Compound & Symmetry & Case & Method & Vacuum work function [eV] \\
\hline
SrPd & Pm$\bar{3}$m, cubic & (211) surface & r²SCAN+rVV10 & 2.8 \\